Simulation summary

Ag$_3$Na$_3$P$_2$ in R$\bar{3}$m, No. 166
functional: r2SCAN meta-GGA
ΔE(VB1–VB2): 0.00 eV

AsLi$_4$S$_8$Y$_3$ in R$\bar{3}$m, No. 166
functional: r2SCAN meta-GGA
ΔE(VB1–VB2): 0.63 eV

BiCa$_2$O$_6$Sb in P2$_1$/m, No. 11
functional: r2SCAN meta-GGA
ΔE(VB1–VB2): 0.75 eV

SiAsSe3 in R-3
functional: r2SCAN+rVV10
ΔE(VB1–VB2): 1.03 eV

O$_7$Se$_2$Th in P2$_1$/c, No. 14
functional: r2SCAN meta-GGA
ΔE(VB1–VB2): 0.00 eV

Br$_2$ClMgTl in P4/mmm, No. 123
functional: r2SCAN+rVV10
ΔE(VB1–VB2): 0.10 eV

HoIO$_6$Sr in P$\bar{3}$1c, No. 163
functional: r2SCAN meta-GGA
ΔE(VB1–VB2): 0.00 eV

AsCl$_6$HRb$_2$ in Cm, No. 8
functional: r2SCAN+rVV10
ΔE(VB1–VB2): 0.86 eV

Br$_8$NaSn$_2$Y in P2/m, No. 10
functional: r2SCAN+rVV10
ΔE(VB1–VB2): 0.11 eV

B$_3$CsO$_9$Zn$_4$ in P2/c, No. 13
functional: r2SCAN meta-GGA
ΔE(VB1–VB2): 0.00 eV

NbO$_6$TaZn in P2$_1$2$_1$2, No. 18
functional: r2SCAN meta-GGA
ΔE(VB1–VB2): 0.00 eV

CsCuK$_2$O$_2$ in I4/mmm, No. 139
functional: r2SCAN meta-GGA
ΔE(VB1–VB2): 0.00 eV

alpha-barium hexafluorozirconate
functional: r2SCAN meta-GGA
ΔE(VB1–VB2): 0.00 eV

C16H15ClN2O2S in P-1
functional: r2SCAN+rVV10
ΔE(VB1–VB2): 0.00 eV

O$_{14}$S$_2$Sm$_2$Te$_2$Zn in P$\bar{1}$, No. 2
functional: r2SCAN meta-GGA
ΔE(VB1–VB2): 0.34 eV

BeCl$_3$Tl in C2/m, No. 12
functional: r2SCAN+rVV10
ΔE(VB1–VB2): 0.22 eV